Simulation summary

Crystal; Symmetry; Theory; Fermi-level density of states [per eV per atom]
Ag2InAl; Pmm2; r2SCAN; 0.25
La2ScHfP4; P2/m; r2SCAN; 0.22